[r²SCAN+rVV10] C12H15NO5S (No. 4): average atomic basin volume of carbon from Bader analysis = 9.3 Å³, average atomic basin volume of hydrogen from Bader analysis = 6.0 Å³, average atomic basin volume of oxygen from Bader analysis = 16.2 Å³, average atomic basin volume of nitrogen from Bader analysis = 13.8 Å³, average atomic basin volume of sulfur from Bader analysis = 5.4 Å³
[r²SCAN+rVV10] MgCdTe2 (No. 122): average atomic basin volume of magnesium from Bader analysis = 7.6 Å³, average atomic basin volume of cadmium from Bader analysis = 24.5 Å³, average atomic basin volume of tellurium from Bader analysis = 51.9 Å³
[r²SCAN] TiMoN2 (P4/mmm): average atomic basin volume of titanium from Bader analysis = 7.8 Å³, average atomic basin volume of molybdenum from Bader analysis = 10.9 Å³, average atomic basin volume of nitrogen from Bader analysis = 10.4 Å³
[r²SCAN] AgCd (No. 221): average atomic basin volume of silver from Bader analysis = 19.2 Å³, average atomic basin volume of cadmium from Bader analysis = 18.2 Å³
[r²SCAN+rVV10] C30H14CuF8O4 (No. 2): average atomic basin volume of copper from Bader analysis = 12.9 Å³, average atomic basin volume of hydrogen from Bader analysis = 6.3 Å³, average atomic basin volume of carbon from Bader analysis = 9.7 Å³, average atomic basin volume of oxygen from Bader analysis = 14.8 Å³, average atomic basin volume of fluorine from Bader analysis = 15.4 Å³
[r²SCAN] La6MgCo3 (Cmc21): average atomic basin volume of lanthanum from Bader analysis = 28.2 Å³, average atomic basin volume of magnesium from Bader analysis = 23.6 Å³, average atomic basin volume of cobalt from Bader analysis = 27.2 Å³
[r²SCAN] RhAu2Sn4 (No. 12): average atomic basin volume of rhodium from Bader analysis = 19.6 Å³, average atomic basin volume of gold from Bader analysis = 24.9 Å³, average atomic basin volume of tin from Bader analysis = 22.1 Å³
[r²SCAN] NaTlMgF6 (P42nm): average atomic basin volume of sodium from Bader analysis = 7.8 Å³, average atomic basin volume of thallium from Bader analysis = 15.2 Å³, average atomic basin volume of magnesium from Bader analysis = 4.6 Å³, average atomic basin volume of fluorine from Bader analysis = 15.6 Å³
[r²SCAN] Na3PaU2N6 (C2/m): average atomic basin volume of sodium from Bader analysis = 9.2 Å³, average atomic basin volume of protactinium from Bader analysis = 17.4 Å³, average atomic basin volume of uranium from Bader analysis = 17.1 Å³, average atomic basin volume of nitrogen from Bader analysis = 17.3 Å³
[r²SCAN] KNb8O14 (Pbam): average atomic basin volume of potassium from Bader analysis = 16.9 Å³, average atomic basin volume of niobium from Bader analysis = 11.1 Å³, average atomic basin volume of oxygen from Bader analysis = 12.8 Å³
[r²SCAN+rVV10] MgHg4Te5 (P3m1): average atomic basin volume of magnesium from Bader analysis = 7.7 Å³, average atomic basin volume of mercury from Bader analysis = 29.7 Å³, average atomic basin volume of tellurium from Bader analysis = 43.5 Å³
[r²SCAN] zinc-blende manganese monoselenide (No. 216): average atomic basin volume of manganese from Bader analysis = 15.3 Å³, average atomic basin volume of selenium from Bader analysis = 34.6 Å³